Calculated properties

* W3MoSe4S4 in P-6m2, holes: r2SCAN + SOC (remark: The undoped crystal's own electrons and holes change the coefficient by 10 μV/K or more up to 10¹⁹ per cm³ at 900 K, and the second set's often at heavier doping and lower temperature too. Those values hang on the gap, and on giving electrons and holes the same relaxation time. r2SCAN usually makes a gap too narrow. HSE06 gives these bands a gap of 0.95 eV) S at carrier concentration 1e+18 cm⁻³ and T = 900 K 57 μV/K, S at carrier concentration 1e+19 cm⁻³ and T = 900 K 374 μV/K, S at carrier concentration 1e+20 cm⁻³ and T = 900 K 216 μV/K, S at carrier concentration 1e+21 cm⁻³ and T = 900 K 99 μV/K
* Rb2Bi2(SeO3)3F2 in Cm, holes: HSE06 + SOC S at carrier concentration 1e+18 cm⁻³ and T = 900 K 735 μV/K, S at carrier concentration 1e+19 cm⁻³ and T = 900 K 537 μV/K, S at carrier concentration 1e+20 cm⁻³ and T = 900 K 338 μV/K, S at carrier concentration 1e+21 cm⁻³ and T = 900 K 135 μV/K
* Cs2LiScI6 in P-3m1, holes: r2SCAN + SOC S at carrier concentration 1e+18 cm⁻³ and T = 900 K 765 μV/K, S at carrier concentration 1e+19 cm⁻³ and T = 900 K 566 μV/K, S at carrier concentration 1e+20 cm⁻³ and T = 900 K 370 μV/K, S at carrier concentration 1e+21 cm⁻³ and T = 900 K 182 μV/K
* SrBi<sub>6</sub>O<sub>4</sub>(PO<sub>4</sub>)<sub>4</sub> in P-1, hole transport: HSE06 + SOC (remark: The holes are so heavy that they may hop rather than move in bands, which the calculation assumes) S at carrier concentration 1e+18 cm⁻³ and T = 900 K 816 μV/K, S at carrier concentration 1e+19 cm⁻³ and T = 900 K 618 μV/K, S at carrier concentration 1e+20 cm⁻³ and T = 900 K 420 μV/K, S at carrier concentration 1e+21 cm⁻³ and T = 900 K 222 μV/K
* KLiBeF<sub>4</sub> in P6<sub>3</sub>, electron transport: r2SCAN + SOC S at carrier concentration 1e+18 cm⁻³ and T = 900 K -583 μV/K, S at carrier concentration 1e+19 cm⁻³ and T = 900 K -385 μV/K, S at carrier concentration 1e+20 cm⁻³ and T = 900 K -196 μV/K
* Ba2SnSbAs in P21/m, electrons: HSE06 + SOC S at carrier concentration 1e+18 cm⁻³ and T = 900 K -163 μV/K, S at carrier concentration 1e+19 cm⁻³ and T = 900 K -212 μV/K, S at carrier concentration 1e+20 cm⁻³ and T = 900 K -134 μV/K
* cuprous phosphate (Cu<sub>3</sub>PO<sub>4</sub>) in I-42m, hole transport: HSE06 + SOC S at carrier concentration 1e+18 cm⁻³ and T = 900 K 681 μV/K, S at carrier concentration 1e+19 cm⁻³ and T = 900 K 641 μV/K, S at carrier concentration 1e+20 cm⁻³ and T = 900 K 445 μV/K, S at carrier concentration 1e+21 cm⁻³ and T = 900 K 248 μV/K
* SrY2S4 in Cmcm, holes: HSE06 + SOC S at carrier concentration 1e+18 cm⁻³ and T = 900 K 704 μV/K, S at carrier concentration 1e+19 cm⁻³ and T = 900 K 506 μV/K, S at carrier concentration 1e+20 cm⁻³ and T = 900 K 312 μV/K, S at carrier concentration 1e+21 cm⁻³ and T = 900 K 148 μV/K